DFT results

* (0001) Fe6Ge4Sc surface (space group R-3m, no. 166), top layer Ge, then 3 Fe: r2SCAN direction-averaged surface stress (tensile positive) 3.6 N/m